PBEsol run on LiSrC2N in Pm, no. 6 finished: unit cell volume = 70.10 Å³, number of atoms in the cell = 5
MACE-MPA-0 (machine-learned potential) run on LuSeO3Cl in Pnma, no. 62 finished: unit cell volume = 439.6 Å³, number of formula units Z = 4, volume per atom = 18.32 Å³
SevenNet-0+D3(BJ) (machine-learned potential) run on InGaO3 in C2/m, no. 12 finished: unit cell volume (Z = 4) = 236.8 Å³, volume per atom = 11.84 Å³
PET-OMAD-S (machine-learned potential) run on Sc3TiRu4 in Im-3m, no. 229 finished: unit cell volume (16 atoms) = 245.2 Å³
r2SCAN+U run on CuFeO3 in Pnma, no. 62 finished: volume of the unit cell (Z = 4) = 227.8 Å³
PBE run on Sc3AlO6 in Cm, no. 8 finished: volume of the conventional unit cell = 231.2 Å³, number of formula units Z = 2
r2SCAN run on CuZnScSe3 in Cm finished: unit cell volume = 570.8 Å³, number of atoms in the cell = 24
r2SCANh run on C11b Hf2Cu finished: cell volume (Z = 2) = 111.9 Å³
LDA run on Ag2AlInO4 in C2/m finished: cell volume = 197.2 Å³, number of formula units Z = 2
PBEsol run on La4Zn4InSn3 in Pm, no. 6 finished: volume of the conventional unit cell (12 atoms) = 293.9 Å³, volume per atom = 24.49 Å³
r2SCAN+U run on KFeTi3O8 in Cm, no. 8 finished: volume of the conventional unit cell (Z = 2) = 306.0 Å³
PET-MAD-S 1.6 (machine-learned potential) run on monoclinic yttrium orthoniobate finished: unit cell volume (Z = 4) = 295.7 Å³, volume per atom = 12.32 Å³
PBEsol run on AgIn in Pm, no. 6 finished: cell volume = 199.9 Å³, number of atoms in the cell = 10
LAK run on Na2ZnGe2Se6 in I4/mcm, no. 140 finished: volume of the unit cell (44 atoms) = 1216 Å³, volume per atom = 27.64 Å³
r2SCAN+rVV10 run on SrSn2Sb2 in C2/m, no. 12 finished: unit cell volume = 321.4 Å³, number of formula units Z = 2
PBEsol run on SnZnTe2 in R-3m finished: unit cell volume (hexagonal axes, Z = 3) = 315.5 Å³
PET-OMat-S (machine-learned potential) run on GaAl5N6 in P3m1, no. 156 finished: volume of the unit cell (Z = 1) = 130.1 Å³, volume per atom = 10.84 Å³
PBEsol run on Al2CO in P-4m2 finished: unit cell volume = 44.54 Å³, number of atoms in the cell = 4
rev-vdW-DF2 run on SnGeS2Se2 in P2/m finished: volume of the unit cell (6 atoms) = 141.9 Å³
PBE run on Al2AsSb in P3m1, no. 156 finished: volume of the conventional unit cell = 107.2 Å³, number of formula units Z = 1
r2SCAN run on LaEuIn4 in P63/mmc, no. 194 finished: unit cell volume = 345.6 Å³, number of formula units Z = 2, volume per atom = 28.80 Å³
r2SCAN+U run on BaSr4Fe5O15 in Cmmm, no. 65 finished: cell volume = 581.0 Å³, number of formula units Z = 2, volume per atom = 11.62 Å³
PBE run on Mg2Ga5 in I4/mmm finished: cell volume V (28 atoms) = 542.4 Å³, volume per atom = 19.37 Å³
r2SCAN run on LiTi2CO2 in P63/mmc, no. 194 finished: unit cell volume (12 atoms) = 115.6 Å³, volume per atom = 9.630 Å³